Calculated properties

With r²SCAN, we obtain for triclinic HgAl2Te2Se2 [P1] a unit cell volume (7 atoms) of 207.3 Å³ and a volume per atom of 29.61 Å³. Calculations on monoclinic In2Al2NP3 [C2] with HSE yield a unit cell volume (16 atoms) of 316.2 Å³. With r²SCAN, we obtain for ZnN2 [P6/mmm] a unit cell volume (3 atoms) of 40.86 Å³ and a volume per atom of 13.62 Å³. Calculations on TbMoB4 [Pbam] with r²SCAN yield a unit cell volume of 255.1 Å³, a number of atoms in the cell of 24 and a volume per atom of 10.63 Å³. Calculations on rhombohedral Ag6SbPS6 [R3] with GGA-PBEsol yield a unit cell volume (hexagonal axes) of 874.6 Å³ and a number of formula units Z of 3. With HSE12, we obtain for cubic ScNiZnAl [F-43m] a unit cell volume of 236.6 Å³, a number of formula units Z of 4 and a volume per atom of 14.79 Å³. With MACE-MPA-0 (machine-learned potential), we obtain for tetragonal NpOSe [P4/nmm] a unit cell volume of 104.7 Å³, a number of atoms in the cell of 6 and a volume per atom of 17.44 Å³. Calculations on tetragonal PH4I [P4/nmm] with r2SCAN+D3(BJ) yield a unit cell volume (12 atoms) of 181.1 Å³. Calculations on monoclinic Sc2AlN3 [C2/m] with r²SCAN yield a unit cell volume of 271.9 Å³ and a number of formula units Z of 4. Calculations on ScGa3O6 [Cm] with GGA-PBE yield a unit cell volume (20 atoms) of 221.5 Å³ and a volume per atom of 11.08 Å³. Calculations on tetragonal Cs5AuO2Te [P4/mmm] with MACE-MPA-0 (machine-learned potential) yield a unit cell volume of 363.7 Å³, a number of formula units Z of 1 and a volume per atom of 40.41 Å³. With r²SCAN, we obtain for Na2Cd2OTe2 [P63/mmc] a unit cell volume of 369.3 Å³, a number of formula units Z of 2 and a volume per atom of 26.38 Å³. Calculations on monoclinic InAlN2 [Cm] with PET-OMat-S+D3(BJ) (machine-learned potential) yield a unit cell volume of 205.8 Å³ and a number of formula units Z of 4. With r²SCAN, we obtain for tetragonal Fe4Al3 [I4/mmm] a unit cell volume of 177.6 Å³ and a number of atoms in the cell of 14. Calculations on TiIrRuGe [I-4m2] with PET-OMat-S (machine-learned potential) yield a unit cell volume (8 atoms) of 115.5 Å³. Calculations on cubic Eu2Pt [Pa-3] with GGA-PBE yield a unit cell volume of 382.0 Å³ and a number of formula units Z of 4.